Calculated properties

compound  symmetry  system  theory  mean direction-averaged surface stress (tensile positive) [N/m]
Ti3SiN4  Pm-3m  (111) surface, ending in 4 N over Ti3Si and, on the other side, ending in Ti3Si over 4 N  DFT (r2SCAN)  0.3